{"compound": "MnIrAsO6", "space_group": "P-31c, #163", "method": "r2SCAN meta-GGA", "Curie temp. [K]": 389, "magnetic ordering temperature in the mean-field approximation [K]": 454, "paramagnetic Curie temperature θp [K]": 454, "magnon bandwidth [meV]": 100}
{"compound": "V6MnGa", "space_group": "Pm-3, #200", "method": "r2SCAN meta-GGA", "Curie temp. [K]": 412, "magnetic ordering temperature in the mean-field approximation [K]": 558, "magnon bandwidth [meV]": 328}
{"compound": "Mn2O3F", "space_group": "Cmcm", "method": "r2SCAN+U", "Curie temp. [K]": 128, "magnetic ordering temperature in the mean-field approximation [K]": 170, "paramagnetic Curie temperature θp [K]": 169, "magnon bandwidth [meV]": 38, "spin-wave stiffness constant D [meV Å²]": 48, "exchange stiffness parameter [pJ/m]": 2.3}
{"compound": "ZnNiMnF6", "space_group": "P-31c, #163", "method": "r2SCAN+U", "Curie temp. [K]": 55, "magnetic ordering temperature in the mean-field approximation [K]": 77, "paramagnetic Curie temperature θp [K]": -56, "magnon bandwidth [meV]": 20, "spin-wave stiffness constant D [meV Å²]": 61, "exchange stiffness parameter [pJ/m]": 0.69}
{"compound": "Ti2CrAg", "space_group": "P4/mmm", "method": "r2SCAN meta-GGA", "Curie temp. [K]": 1030, "magnetic ordering temperature in the mean-field approximation [K]": 1510, "paramagnetic Curie temperature θp [K]": 1510, "magnon bandwidth [meV]": 502}
{"compound": "Nb6MnGa", "space_group": "Pm-3, #200", "method": "r2SCAN meta-GGA", "Curie temp. [K]": 668, "magnetic ordering temperature in the mean-field approximation [K]": 806, "paramagnetic Curie temperature θp [K]": 806, "magnon bandwidth [meV]": 173}
{"compound": "SrEu(CN2)Br2", "space_group": "Cm, #8", "method": "r2SCAN+U", "Curie temp. [K]": 3.6, "magnetic ordering temperature in the mean-field approximation [K]": 5.7, "paramagnetic Curie temperature θp [K]": 5.7, "magnon bandwidth [meV]": 0.63, "spin-wave stiffness constant D [meV Å²]": 1.4, "exchange stiffness parameter [pJ/m]": 0.02}
{"compound": "Y12Co6Ga", "space_group": "Im-3, #204", "method": "r2SCAN meta-GGA", "Curie temp. [K]": 223, "magnetic ordering temperature in the mean-field approximation [K]": 395, "paramagnetic Curie temperature θp [K]": 395}
{"compound": "Cr2(CN2)3", "space_group": "R-3c, #167", "method": "r2SCAN meta-GGA", "Curie temp. [K]": 200, "magnetic ordering temperature in the mean-field approximation [K]": 251, "paramagnetic Curie temperature θp [K]": 251, "magnon bandwidth [meV]": 68, "spin-wave stiffness constant D [meV Å²]": 144, "exchange stiffness parameter [pJ/m]": 2.8}
{"compound": "six-layer hexagonal BaRuO3", "method": "r2SCAN meta-GGA", "Curie temp. [K]": 266, "magnetic ordering temperature in the mean-field approximation [K]": 617, "paramagnetic Curie temperature θp [K]": 615, "magnon bandwidth [meV]": 498, "experiment": "BaRuO3 (perovskite): Curie temperature 50 K"}
{"compound": "Ba3AcMn2O8", "space_group": "Amm2, #38", "method": "r2SCAN meta-GGA", "Curie temp. [K]": 307, "magnetic ordering temperature in the mean-field approximation [K]": 502, "paramagnetic Curie temperature θp [K]": 502}
{"compound": "Sr2LaAl2O7", "space_group": "I4/mmm, #139", "method": "r2SCAN meta-GGA", "Curie temp. [K]": 115, "magnetic ordering temperature in the mean-field approximation [K]": 156, "paramagnetic Curie temperature θp [K]": 156, "magnon bandwidth [meV]": 842}